Simulation summary

monoclinic Sr3Ni2Ga3 in C2/m, #12 by r²SCAN → volumetric mass density 5.03 g/cm³, E_compound − E_competing phases 47 meV/atom, cohesion energy 3.29 eV per atom, D(E_F) 0.47 per eV per atom
MgCoRuGe in F-43m by r²SCAN → Co 3d PDOS at E_F (states/eV/Co atom) 0.37, Ru 4d PDOS at E_F (states/eV/Ru atom) 0.41, Ge 4s PDOS at E_F (states/eV/Ge atom) 0.023, Ge 4p PDOS at E_F (states/eV/Ge atom) 0.17
Sr3Al2WO9 in P-3m1, at 600 K by r²SCAN → κ_lat (a axis) 4.5 W/(m K), lattice thermal conductivity κ_l in the b direction 4.5 W/(m K), lattice thermal conductivity along the c axis 4.5 W/(m K)
Ce2WMoN6 in P21/c by r²SCAN → R(450 nm) 42 %, R(550 nm) 42 %, R(633 nm) 42 %, R(650 nm) 41 %